Computed values

| Compound | Symmetry | Method | Remark | Result |
|---|---|---|---|---|
| Sc3ZnO | Pm-3m | r2SCAN meta-GGA | - | magnetic moment 0.00 μB/formula unit |
| PtNi6Co | P-6m2, hexagonal | r2SCAN meta-GGA | - | net magnetic moment 6.8 μB/formula unit |
| SnPb2Cl6 | P-62m, hexagonal | vdW-DF-cx | - | total spin moment per formula unit 0.00 μB |
| orthorhombic perovskite cesium europium bromide | Pnma, orthorhombic | r2SCAN meta-GGA | - | total spin moment per formula unit 7.0 μB |
| CrCl2 (chromium(II) chloride) | P21/c, monoclinic | r2SCAN+rVV10 | - | magnetic moment 4.00 μB per formula unit |
| SnBaK2I6 | R3, rhombohedral | r2SCAN meta-GGA | - | net moment 0.00 μB/formula unit |
| NaSr2CeF8 | I-4m2 | r2SCAN+U | - | total spin moment per formula unit 1.00 μB |
| Pt7MnSb2 | I4/mmm, tetragonal | r2SCAN meta-GGA | the magnetic order is undecided | total spin moment 4.35 μB/formula unit |
| MgIn2S4 | Imma | r2SCAN+rVV10 | - | total magnetic moment 0.00 μB/formula unit |
| GaIn2ScCa2O8 | P21/m, monoclinic | HSE06 hybrid DFT | - | net magnetic moment 0.00 μB/formula unit |
| PuF3 (plutonium trifluoride) | P63/mmc, hexagonal | DFT-LDA | - | magnetic moment 5.0 μB/formula unit |
| PdNi | R-3m, rhombohedral | DFT (PBEsol) | - | magnetic moment per formula unit 1.01 μB |